At the WC level, Ti2Pt2GeSi (R3m, #160) shows a unit-cell volume (hexagonal axes) of 308.1 Å³ and a number of formula units Z of 3.

At the DFT (r2SCAN) level, Ag4MgF7 (C2/m, #12) shows a unit cell volume (24 atoms) of 316.8 Å³ and a volume per atom of 13.20 Å³.

According to PET-OMAD-S+D3(BJ) (machine-learned potential), AlGaP2 (P-4m2) has a volume of the unit cell of 79.06 Å³ and a number of atoms in the cell of 4.

According to DFT-PBEsol, Re2CoGaGe4 (Pnn2) has a unit cell volume of 466.9 Å³ and a number of formula units Z of 4.

According to DFT (LDA), Al2Te3 (I41md, #109) has a cell volume (Z = 4) of 671.0 Å³ and a volume per atom of 33.55 Å³.

According to rVV10, C14H24Si2 (C2/m, #12) has a unit cell volume (80 atoms) of 761.9 Å³.

According to DFT (LDA), MgZn3Cl8 (P1, #1) has a unit cell volume of 270.2 Å³ and a number of formula units Z of 1.

At the r2SCAN+rVV10 level, MoO3-II (P21/m) shows a conventional cell volume (Z = 2) of 98.76 Å³.

According to DFT (LDA), Sr3PbO4 (Amm2) has a unit cell volume (16 atoms) of 264.1 Å³ and a volume per atom of 16.51 Å³.

According to MACE-MPA-0 (machine-learned potential), ZrNb2N3 (C2/m) has a unit-cell volume of 276.8 Å³ and a number of atoms in the cell of 24.

At the DFT (r2SCAN) level, BaSrTe2O8 (R-3, #148) shows a unit cell volume (hexagonal axes, 36 atoms) of 613.3 Å³.

According to DFT (r2SCAN), Ti6BeSb2 (P-62m, #189) has a unit-cell volume of 155.4 Å³ and a number of atoms in the cell of 9.

At the DFT (r2SCAN) level, Cs4SnF3 (I-43m) shows a unit-cell volume of 2099 Å³ and a number of atoms in the cell of 64.

At the DFT-PBEsol level, KLaZrSnO6 (I-4, #82) shows a conventional cell volume of 268.9 Å³, a number of atoms in the cell of 20 and a volume per atom of 13.45 Å³.

At the DFT-PBEsol level, Ta4Ru2C3N3 (P-62m, #189) shows a unit cell volume (Z = 1) of 126.0 Å³.

At the DFT (r2SCAN) level, CdTa3B8 (P6/mmm, #191) (remark: doubtful) shows a unit cell volume (Z = 1) of 120.9 Å³.